cubic Li-Hf-Cu compound LiHfCu4 in F-43m, #216 by PET-OMAD-S (machine-learned potential) → minimum optical phonon frequency ω_min at the Γ point (imaginary modes negative) 104.8 cm⁻¹